First-principles data

Q: What does r²SCAN+rVV10 give for melt-quenched amorphous Hf0.31Al0.3Ti0.21Y0.18O1.76 (remark: a learned potential made the glass)?
A: The density is 5.97 g/cm³.

Q: What does DFT (PBEsol) give for NpC6 (P4/mmm, no. 123) (remark: not the ground state)?
A: The density is 8.207 g/cm³, the mean distance to the nearest neighbour is 1.604 Å, the lattice constant a is 4.380 Å, the lattice constant c is 3.260 Å and the mean distance from the C site to its 5 nearest neighbours is 1.780 Å.

Task: estimate the DFT (PBEsol) result for Fe2PtPd (Pmmm, no. 47).
Answer: density 12.90 g/cm³, mean distance to the nearest neighbour 2.648 Å, lattice constant a 2.678 Å, lattice constant b 3.710 Å, lattice constant c 5.353 Å and mean distance from the Fe site to its 12 nearest neighbours 2.660 Å

Q: What does r²SCAN+rVV10 give for KBaNbS4 (Pnma)?
A: The density is 3.30 g/cm³.

Q: What does r²SCAN+rVV10 give for melt-quenched amorphous Al0.66La0.22Y0.12O1.5 (remark: a learned potential made the glass)?
A: The density is 4.22 g/cm³.

Task: estimate the r²SCAN+rVV10 result for Na15Ba12WAs16 (P1, no. 1).
Answer: density 4.48 g/cm³, energy above competing phases 53 meV/atom and cohesive energy 3.22 eV/atom

Task: estimate the r²SCAN+rVV10 result for melt-quenched amorphous Zr0.73La0.21Ti0.06O1.895 (remark: a learned potential made the glass).
Answer: density 5.53 g/cm³

Task: estimate the DFT (r2SCAN) result for BiSnCl5 (P-1, no. 2).
Answer: density 4.34 g/cm³, energy above competing phases -5 meV/atom and cohesive energy 2.87 eV/atom

Q: What does DFT (r2SCAN) give for Mg10Sn3B7 (P-3)?
A: The density is 3.06 g/cm³, the cohesive energy is 3.49 eV/atom and the states at Fermi level is 0.18 per eV per atom.

Task: estimate the DFT (r2SCAN) result for FeAl3N4 (P-43m).
Answer: density 3.73 g/cm³, energy above competing phases 90 meV/atom and cohesive energy 5.49 eV/atom

Q: What does r²SCAN+rVV10 give for melt-quenched amorphous As11Ge49Se31Te9 (remark: a learned potential made the glass)?
A: The density is 4.965 g/cm³, the Young's modulus is 35.835 GPa, the mean coordination is 3.110, the mean bond length is 2.504 Å and the formation energy is -0.026 eV/atom.

Task: estimate the DFT (r2SCAN) result for BaTa2Nb2O6 (P4/mmm, no. 123).
Answer: density 9.05 g/cm³, energy above competing phases 10 meV/atom, cohesive energy 7.03 eV/atom and states at Fermi level 0.18 per eV per atom

Q: What does HSE06+D3 give for NaAlP2Se3S3 (P1, no. 1)?
A: The density is 3.230 g/cm³, the mean distance to the nearest neighbour is 2.199 Å, the lattice constant a is 6.217 Å, the lattice constant b is 6.233 Å, the lattice constant c is 7.059 Å and the mean distance from Se to its nearest neighbour is 2.191 Å.

Q: What does r²SCAN+rVV10 give for melt-quenched amorphous As16Se84 (remark: a learned potential made the glass)?
A: The density is 4.294 g/cm³, the Young's modulus is 13.539 GPa and the mean bond length is 2.389 Å.

Task: estimate the r²SCAN+rVV10 result for melt-quenched amorphous Ta0.67Hf0.27Zr0.06O2.335 (remark: a learned potential made the glass).
Answer: density 8.012 g/cm³, Young's modulus 108.154 GPa, mean coordination of the cations 5.983, mean bond length 2.020 Å and formation energy -3.231 eV/atom

Q: What does r²SCAN+rVV10 give for Ca2Ir (Fm-3m, no. 225)?
A: The density is 5.76 g/cm³, the energy above competing phases is 155 meV/atom, the cohesive energy is 4.19 eV/atom and the states at Fermi level is 0.89 per eV per atom.

Task: estimate the DFT (r2SCAN) result for CsScO2 (Pbca).
Answer: density 4.23 g/cm³, energy above competing phases -23 meV/atom and cohesive energy 5.52 eV/atom

Q: What does DFT (r2SCAN) give for Na2La4Ge2Te3 (P-3m1, no. 164)?
A: The density is 5.28 g/cm³, the energy above competing phases is 43 meV/atom and the cohesive energy is 4.30 eV/atom.

Q: What does DFT (r2SCAN) give for Ti2Au2CuZnAl2 (P-4m2)?
A: The density is 9.068 g/cm³, the mean distance to the nearest neighbour is 2.700 Å, the lattice constant a is 4.430 Å, the lattice constant c is 6.277 Å and the mean distance from the Ti site to its 8 nearest neighbours is 2.714 Å.

Task: estimate the r²SCAN+rVV10 result for In3Te (Imm2, no. 44).
Answer: density 6.79 g/cm³

Task: estimate the r²SCAN+rVV10 result for melt-quenched amorphous Ta0.69Ti0.19Sr0.12O2.225 (remark: a learned potential made the glass).
Answer: density 6.703 g/cm³, Young's modulus 88.069 GPa, mean coordination of the cations 5.869, mean bond length 2.046 Å and formation energy -3.128 eV/atom

Task: estimate the r²SCAN+rVV10 result for Sc2BiAs (P63/mmc).
Answer: density 6.61 g/cm³, energy above competing phases 14 meV/atom, cohesive energy 4.73 eV/atom and states at Fermi level 0.24 per eV per atom

Q: What does DFT (r2SCAN) give for Ti3B2O (C2/c)?
A: The density is 4.665 g/cm³, the mean distance to the nearest neighbour is 2.190 Å, the lattice constant a is 5.439 Å, the lattice constant b is 9.367 Å, the lattice constant c is 5.376 Å and the β of the conventional cell is 109.6 °.

Q: What does BEEF-vdW give for TiCoGa4Al (P4/mmm, no. 123)?
A: The density is 6.28 g/cm³ and the states at Fermi level is 0.45 per eV per atom.

Q: What does DFT (r2SCAN) give for Mg3Se2S (Cc, no. 9)?
A: The density is 2.91 g/cm³, the energy above competing phases is 18 meV/atom and the cohesive energy is 3.71 eV/atom.

Task: estimate the DFT (r2SCAN) result for ScGaAl2O6 (R3, no. 146).
Answer: density 4.65 g/cm³ and cohesive energy 6.20 eV/atom

Q: What does DFT (PBEsol) give for SrYAl2 (Amm2, no. 38)?
A: The density is 3.564 g/cm³, the mean distance to the nearest neighbour is 2.950 Å, the lattice constant a is 4.524 Å, the lattice constant b is 3.824 Å, the lattice constant c is 12.42 Å and the mean distance from the Y site to its 6 nearest neighbours is 3.109 Å.

Task: estimate the r²SCAN+rVV10 result for amorphous Al90Nb10 oxide (remark: a learned potential made the glass).
Answer: density 3.453 g/cm³, Young's modulus 155.525 GPa, mean coordination of the cations 4.732, mean bond length 1.833 Å and formation energy -3.181 eV/atom

Task: estimate the r²SCAN+rVV10 result for amorphous Zr74Si26 oxide (remark: a learned potential made the glass).
Answer: density 4.60 g/cm³

Task: estimate the DFT (r2SCAN) result for MgZrN2 (R-3m).
Answer: density 5.20 g/cm³ and cohesive energy 5.84 eV/atom

Q: What does r²SCAN+rVV10 give for HfZrSnO6 (P-1, no. 2)?
A: The density is 7.63 g/cm³, the energy above competing phases is 30 meV/atom and the cohesive energy is 6.87 eV/atom.

Q: What does DFT (r2SCAN) give for SrCa2LaIr (C2/m, no. 12)?
A: The density is 4.52 g/cm³, the cohesive energy is 3.72 eV/atom and the states at Fermi level is 0.75 per eV per atom.